crystal; symmetry; case; functional; migration barrier [eV]
SrRhZn3; P4/nmm, no. 129; zinc diffusing interstitially, path: the easiest; r2SCAN on a learned potential's paths; 0.82